Computed values

| Crystal | Space group | Theory | Result |
|---|---|---|---|
| CeFe9Si4 | I4/mcm, No. 140 | DFT (r2SCAN) | silicon 3p occupation number per atom 3.2; band center ε_3p − E$_{F}$ of occupied Si states -4.08 eV |
| rhombohedral GeH$_{6}$K$_{2}$O$_{6}$ | R-3 | DFT (r2SCAN) | potassium 3p occupation number per atom 6.0; centre of gravity of the occupied K 3p states with respect to the top of the valence band -10.82 eV; germanium 4s occupation number per atom 0.6; centre of gravity of the occupied Ge 4s states with respect to the top of the valence band -7.47 eV; germanium 4p occupation number per atom 1.0; centre of gravity of the occupied Ge 4p states with respect to the top of the valence band -4.31 eV |
| Sr4Pd3Pt | Pmm2 | DFT (r2SCAN) | palladium 4d occupation number per atom 9.7; band center ε_4d − E$_{F}$ of occupied Pd states -2.29 eV; platinum 5d occupation number per atom 9.5; band center ε_5d − E$_{F}$ of occupied Pt states -2.29 eV |
| monoclinic Ag$_{2}$GeIn$_{2}$S$_{6}$ | Cc | DFT (r2SCAN) | silver 4d occupation number per atom 9.9; centre of gravity of the occupied Ag 4d states with respect to the top of the valence band -2.57 eV; indium 5s occupation number per atom 1.0; centre of gravity of the occupied In 5s states with respect to the top of the valence band -6.31 eV; indium 5p occupation number per atom 1.5; germanium 4s occupation number per atom 1.2 |
| orthorhombic Al$_{4}$Ca$_{3}$Zn | Pmmn | DFT (r2SCAN) | zinc 3d occupation number per atom 9.9; band center ε_3d − E$_{F}$ of occupied Zn states -7.66 eV; aluminum 3p occupation number per atom 2.9; band center ε_3p − E$_{F}$ of occupied Al states -2.30 eV |
| SnTe2S6 | C2/m | r2SCAN+rVV10 | tin 5s occupation number per atom 1.2; centre of gravity of the occupied Sn 5s states with respect to the top of the valence band -8.39 eV; tin 5p occupation number per atom 2.0; tellurium 5s occupation number per atom 2.0; centre of gravity of the occupied Te 5s states with respect to the top of the valence band -11.31 eV; tellurium 5p occupation number per atom 3.0 |
| tetragonal ordered HfIn$_{0.8}$Al$_{0.2}$ | P4/mmm | DFT (r2SCAN) | aluminum 3p occupation number per atom 2.2; band center ε_3p − E$_{F}$ of occupied Al states -2.98 eV |
| orthorhombic AlAu$_{3}$La$_{2}$ | Fmmm | DFT (r2SCAN) | lanthanum 5d occupation number per atom 2.2; band center ε_5d − E$_{F}$ of occupied La states -2.56 eV; lanthanum 4f occupation number per atom 0.2; band center ε_4f − E$_{F}$ of occupied La states -1.99 eV; gold 5d occupation number per atom 9.6; band center ε_5d − E$_{F}$ of occupied Au states -4.89 eV |